We ran PBEsol, harmonic on KAgTe in P4/nmm (element: Ag) and found that its lowest zone-centre optic phonon frequency in PBEsol (negative values denote imaginary modes) is 16 cm^-1, its PBEsol maximum zone-center phonon frequency without the nonanalytic term is 134 cm^-1, its PBEsol frequency of the softest cell-doubling mode (negative values denote imaginary modes) is -11 cm^-1, its most negative imaginary-mode wavenumber calculated with the PBEsol functional (0 if none) is -11 cm^-1 and its PBEsol highest phonon frequency ω_max is 144 cm^-1.